First-principles data

When monoclinic CsGaSe$_3$ (No. 14) is calculated with r²SCAN + spin-orbit coupling, the VB spin splitting is 0.00 meV, the α (VB spin splitting) is 0.00 eV Å, the energy separation of the spin-split conduction bands is 0.00 meV and the coefficient α of the linear-in-k spin splitting in the conduction band is 0.00 eV Å.
We ran r²SCAN + spin-orbit coupling on tetragonal Ag$_2$InBS$_4$ (No. 82) and found that its VB spin splitting is 23 meV and its energy separation of the spin-split conduction bands is 0.00 meV.
When trigonal Ac$_2$TeSe$_2$ (No. 164) is calculated with r²SCAN + spin-orbit coupling, the VB spin splitting is 0.00 meV, the α (VB spin splitting) is 0.00 eV Å, the energy separation of the spin-split conduction bands is 0.00 meV and the coefficient α of the linear-in-k spin splitting in the conduction band is 0.00 eV Å.
We ran r²SCAN + spin-orbit coupling on Ag2Cd3Cl8 (C2/m) and found that its VB spin splitting is 0.00 meV, its α (VB spin splitting) is 0.00 eV Å, its energy separation of the spin-split conduction bands is 0.00 meV and its coefficient α of the linear-in-k spin splitting in the conduction band is 0.00 eV Å.
We ran r²SCAN + spin-orbit coupling on monoclinic copper antimony disulphide (No. 15) and found that its VB spin splitting is 0.00 meV, its α (VB spin splitting) is 0.00 eV Å, its energy separation of the spin-split conduction bands is 0.00 meV and its coefficient α of the linear-in-k spin splitting in the conduction band is 0.00 eV Å.
We ran r²SCAN + spin-orbit coupling on takedaite (tricalcium borate) and found that its VB spin splitting is 0.00 meV, its α (VB spin splitting) is 0.00 eV Å, its energy separation of the spin-split conduction bands is 0.00 meV and its coefficient α of the linear-in-k spin splitting in the conduction band is 0.00 eV Å.
We ran r²SCAN + spin-orbit coupling on monoclinic BaGeS$_2$ (No. 14) and found that its VB spin splitting is 0.00 meV, its α (VB spin splitting) is 0.00 eV Å, its energy separation of the spin-split conduction bands is 0.00 meV and its coefficient α of the linear-in-k spin splitting in the conduction band is 0.00 eV Å.
When tetragonal LiTcO$_2$F$_4$ (No. 113) is calculated with r²SCAN + spin-orbit coupling, the VB spin splitting is 2 meV and the energy separation of the spin-split conduction bands is 0.00 meV.
We ran r²SCAN + spin-orbit coupling on ZnInSbF6 (P3) and found that its VB spin splitting is 1 meV and its energy separation of the spin-split conduction bands is 180 meV.
We ran r²SCAN + spin-orbit coupling on orthorhombic Cs$_2$MgSe$_2$ (No. 72) and found that its VB spin splitting is 0.00 meV, its α (VB spin splitting) is 0.00 eV Å, its energy separation of the spin-split conduction bands is 0.00 meV and its coefficient α of the linear-in-k spin splitting in the conduction band is 0.00 eV Å.
When triclinic La$_2$Te$_5$O$_{13}$ (No. 2) is calculated with r²SCAN + spin-orbit coupling, the VB spin splitting is 0.00 meV, the α (VB spin splitting) is 0.00 eV Å, the energy separation of the spin-split conduction bands is 0.00 meV and the coefficient α of the linear-in-k spin splitting in the conduction band is 0.00 eV Å.
When tetragonal Rb$_2$KPaF$_8$ (No. 119) is calculated with r²SCAN + spin-orbit coupling, the VB spin splitting is 0.00 meV and the energy separation of the spin-split conduction bands is 0.00 meV.
When triclinic C$_{24}$H$_{38}$Cu$_4$I$_6$N$_4$O$_4$ (No. 2) is calculated with r²SCAN + spin-orbit coupling, the VB spin splitting is 0.00 meV, the α (VB spin splitting) is 0.00 eV Å, the energy separation of the spin-split conduction bands is 0.00 meV and the coefficient α of the linear-in-k spin splitting in the conduction band is 0.00 eV Å.
We ran r²SCAN + spin-orbit coupling on orthorhombic Mg$_2$SiTe$_4$ (No. 62) and found that its VB spin splitting is 0.00 meV, its α (VB spin splitting) is 0.00 eV Å, its energy separation of the spin-split conduction bands is 0.00 meV and its coefficient α of the linear-in-k spin splitting in the conduction band is 0.00 eV Å.
When tetragonal Li$_2$CaTiO$_4$ (No. 121) is calculated with r²SCAN + spin-orbit coupling, the VB spin splitting is 0.00 meV and the energy separation of the spin-split conduction bands is 8 meV.
We ran r²SCAN + spin-orbit coupling on trigonal cadmium monoxide (No. 156) and found that its VB spin splitting is 0.00 meV, its α (VB spin splitting) is 0.38 eV Å, its energy separation of the spin-split conduction bands is 0.00 meV and its coefficient α of the linear-in-k spin splitting in the conduction band is 0.24 eV Å.